Compound & Symmetry & Method & Remark & Result \\
\hline
Ga2SnO3 & C2/m & r2SCAN+rVV10 & - & volume of the conventional unit cell (Z = 16) 1286 Å³; volume per atom 13.40 Å³ \\
gadolinium cobalt boride GdCo$_{3}$B$_{2}$ & #191 & SevenNet-l3i5 (machine-learned potential) & - & volume of the conventional unit cell (6 atoms) 66.20 Å³ \\
zirconium titanium nitride ZrTiN & #65 & DFT-PBEsol & - & volume of the conventional unit cell (12 atoms) 166.2 Å³ \\
BaCuPF & P4/nmm & optPBE-vdW & - & volume of the conventional unit cell 158.6 Å³; number of atoms in the cell 8 \\
Ba2CdTeO6 & Fm-3m & DFT-PBEsol & - & volume of the conventional unit cell 581.6 Å³; number of formula units Z 4 \\
CaFeCoGe₂ & I4̄m2, #119 & DFT-r2SCAN & - & volume of the conventional unit cell (10 atoms) 167.7 Å³ \\
Lu$_{3}$GeN$_{3}$O$_{2}$ & #42 & MACE-MPA-0 (machine-learned potential) & - & volume of the conventional unit cell 861.8 Å³; number of atoms in the cell 72 \\
Ir-Al compound IrAl$_{3}$ & #223 & DFT-r2SCAN & - & volume of the conventional unit cell 115.1 Å³; number of atoms in the cell 8 \\
cobalt tin silicide CoSnSi & #216 & DFT-r2SCAN & - & volume of the conventional unit cell 190.9 Å³; number of formula units Z 4; volume per atom 15.90 Å³ \\
Cs$_{4}$Mg$_{2}$Cd$_{2}$As$_{3}$P & #42 & DFT-PBEsol & - & volume of the conventional unit cell 1430 Å³; number of formula units Z 4; volume per atom 29.79 Å³ \\
HfNi6Sb & P4/mmm & optB88-vdW & - & volume of the conventional unit cell 105.0 Å³; number of atoms in the cell 8 \\
NaPd3 & R-3m & DFT-r2SCAN & - & volume of the conventional unit cell (hexagonal axes) 634.7 Å³; number of atoms in the cell 36 \\
zirconium tin selenide ZrSnSe$_{4}$ & #10 & PBE+D3(BJ) & - & volume of the conventional unit cell 151.2 Å³; number of atoms in the cell 6; volume per atom 25.19 Å³ \\
Cs-K-Hg-Pb compound CsKHgPb & #40 & DFT-HSE06 & - & volume of the conventional unit cell 718.0 Å³; number of formula units Z 4 \\
V-In compound V$_{4}$In$_{3}$ & #191 & optB88-vdW & not the ground state; doubtful & volume of the conventional unit cell 123.4 Å³; number of formula units Z 1 \\
Li-Rh compound LiRh & #187 & DFT-r2SCAN & - & volume of the conventional unit cell (2 atoms) 26.24 Å³ \\
potassium sodium indium chloride KNa$_{2}$InCl$_{6}$ & #148 & DFT-PBEsol & - & volume of the conventional unit cell (hexagonal axes, Z = 3) 833.4 Å³ \\
CaBeSbH & #156 & SevenNet-0 (machine-learned potential) & - & volume of the conventional unit cell 69.93 Å³; number of formula units Z 1 \\
silver indium iodide AgInI$_{2}$ & #113 & r2SCAN+rVV10 & - & volume of the conventional unit cell 307.2 Å³; number of formula units Z 2 \\
Rb2ZnF4 & Pbam & r2SCAN+rVV10 & - & volume of the conventional unit cell 236.9 Å³; number of atoms in the cell 14 \\
Nb-Os compound NbOs & #221 & DFT-PBE & - & volume of the conventional unit cell (2 atoms) 32.36 Å³ \\
iron zinc carbide Fe$_{3}$ZnC & #221 & DFT-PBEsol & - & volume of the conventional unit cell (5 atoms) 52.28 Å³; volume per atom 10.46 Å³ \\
NiAs-type magnesia & - & PET-OMat-S (machine-learned potential) & - & volume of the conventional unit cell 39.73 Å³; number of formula units Z 2 \\
indium aluminum phosphide In$_{2}$AlP$_{3}$ & #156 & r2SCAN+rVV10 & - & volume of the conventional unit cell (Z = 1) 142.3 Å³; volume per atom 23.72 Å³ \\